Within r²SCAN+U+rVV10, Cs₃LiCr₂Cl₉ (No. 12) is found to have an E_above_hull of 38 meV/atom and a density of 3.65 g/cm³.
Be on Si's site next to S on C's site in 4H-SiC (P63mc) was studied in r²SCAN, where its energy of the lowest-lying structure found with net charge 0 and pair distance 3.61 Å, referenced to the closest pair equals 1.65 eV.